Computed values

CdInPSe [R3m], at 600 K by r2SCAN+rVV10 -> median phonon mean free path for heat conduction 55 nm, median velocity of the phonons responsible for heat conduction 2.0 km s⁻¹, median τ_ph (heat carriers) 25 ps
GdInO3 [P63cm] by r²SCAN -> Λ at κ_cum/κ_L = 0.5 (r2SCAN phonon BTE, 300 K) 132.7 nm, four-phonon scattering rate of heat-carrying phonons normalized to their total rate at 300 K (Boltzmann equation, r2SCAN functional) 4.0 %
dialuminum trisulfide (Al2S3) [No. 12], neutral vacant sulfur site (site 2 of 3), 60-atom host supercell, Al-rich regime by HSE (remark: doubtful: it includes the strain energy of another functional's geometry) -> E_form 1.90 eV
Bi3GaO6 [No. 36], (130) slab, O termination above Bi2O by r²SCAN -> out-of-plane displacement of outer oxygen atoms (positive away from the slab centre) 0.14 angstrom
barium metaantimonate (BaSb2O6) [No. 63] by r²SCAN -> rigidity modulus 78 GPa, E 197 GPa
BiCaMg14 [No. 38] by r²SCAN -> mean Bader charge on calcium atoms 1.18 e, mean Bader charge on bismuth atoms -2.31 e
3R-calcium disilicide by r²SCAN -> rigidity modulus 50.9 GPa, E 122 GPa, Poisson's ratio ν 0.20, theoretical density 2.38 g/cm^3, incompressibility K 66.7 GPa, elastic anisotropy (universal index) 0.07; vs experiment: CaSi2 (C12, R-3m): density 2.5 g/cm³
half-Heusler TiPtGe [F-43m] by optB88-vdW -> electron effective mass m* 0.56 m_0